First-principles data

Formula & Symmetry & Theory & Remark & Result \\
\hline
Pb$_3$Si$_3$N$_8$ & P$\bar{6}$ & PET-OMAD-S (machine-learned potential) & - & unit cell volume (14 atoms) 190.8 Å³ \\
V$_4$CoRh$_5$Pt$_2$ & C2/m & GGA-PBEsol & doubtful: it relaxed to a cell whose proportions differ from the given one's by over 8% & unit cell volume 316.7 Å³; number of formula units Z 2 \\
TaWN$_2$ & Pmm2 & GGA-PBE & - & unit cell volume 42.58 Å³; number of formula units Z 1; volume per atom 10.64 Å³ \\
Cs3RbPd2H8 & P-4 & SevenNet-l3i5 (machine-learned potential) & - & unit cell volume 348.2 Å³; number of formula units Z 1 \\